Simulation summary

Formula	Space group	Functional	Magnetic moment [μB/formula unit]
CoO(OH)	Pmn2$_1$, #31	DFT (r2SCAN)	0.00
CsCl-type RbH	-	r2SCAN+rVV10	0.00